Calculated properties

When K2CuAs [Cmcm] is calculated with r2SCAN+rVV10, the ρ is 3.32 g/cm^3, the E_hull (compound itself excluded from the hull) is -27 meV atom⁻¹ and the crystal binding energy relative to isolated atoms is 2.70 eV/atom.

When Sc3ZrIn2N2 [P3m1] is calculated with r²SCAN, the enthalpy of formation is -1.32 eV/atom.

We ran r²SCAN on tetragonal MnLiN [P4/nmm, #129] (remark: or more) and found that its maximum eigenvalue of the hole effective-mass tensor is 50 m₀.

We ran r²SCAN on trigonal Nb6C5 [P3112, #151] and found that its net spin moment is 0.00 μB/atom.

When 2H-silver gallium oxide [P63/mmc, #194] is calculated with PBEsol, the softest optical mode frequency at q = 0 (negative if unstable) is 37.09 cm⁻¹, the mean phonon thermal conductivity κ_ph at a temperature of 300 K is 22.48 W/m·K, the lattice thermal conductivity κ_⊥ (normal to c) at room temperature is 20.01 W/m·K, the c-axis lattice thermal conductivity at room temperature is 27.43 W/m·K and the isotopically pure lattice thermal conductivity κ_pure at room temperature, averaged over x, y and z is 22.78 W/m·K.

When CaMoB4 [P6/mmm] is calculated with PBEsol, the net spin moment is 0.00 μB/atom.

We ran PBEsol on alpha-titanium (at 4.5 GPa) and found that its room-temperature resistivity is 48.2 μΩ cm. As measured, Ti (P63/mmc) at ambient pressure has a resistivity of 41.7 μΩ cm (298 K, conductivity).

When rhombohedral ZrGa2MgN4 [R3m, #160] is calculated with r2SCAN+rVV10, the net spin moment is 0.00 μB/atom.

We ran PBE+D3(BJ) on hexagonal ordered W0.5Mo0.5S2 [P-6m2, #187] (-1% biaxial strain in the (0001) plane) and found that its unit-cell edge length a is 3.119 Å, its c lattice constant is 12.14 Å, its ρ is 6.622 g/cm^3, its mean distance to the closest neighbouring atom is 2.397 Å, its d_min(W–first shell) is 2.401 Å and its largest W–ligand distance in the first coordination shell is 2.401 Å.

When hexagonal zinc(II) sulfide (+1.6% biaxial strain in the (0001) plane, other dimensions held) is calculated with PBE, the strain energy per atom is 4.961 meV atom⁻¹ and the average in-plane normal stress (+ tensile, − compressive) is 2.479 GPa.

We ran PBE on rhombohedral InPbTe2 [R-3m, #166] and found that its net spin moment is 0.00 μB/atom.

We ran r²SCAN on tetragonal Pt4Sr2Si [I-4, #82] and found that its volume is 23.3 Å3/atom.

When hexagonal ordered Hf0.25Zr0.75N [P-6m2, #187] is calculated with PET-MAD-S 1.6 (machine-learned potential) (remark: without LO-TO splitting), the highest optical phonon frequency at Γ is 638 cm⁻¹.

We ran r2SCAN, of the electrons alone, at long wavelengths on orthorhombic Tl2SeS2 [Imm2, #44] and found that its refraction index is 2.904 and its optical birefringence is 0.149.

We ran PBE on Y7Sc3Ge6 [P-62m] and found that its net spin moment is 0.00 μB/atom.

When hexagonal Co2Th2I [P63/mmc, #194] (no spin) is calculated with r2SCAN+rVV10, the ρ is 9.68 g/cm^3, the crystal binding energy relative to isolated atoms is 5.30 eV/atom and the D(E_F) is 0.937 per eV per atom.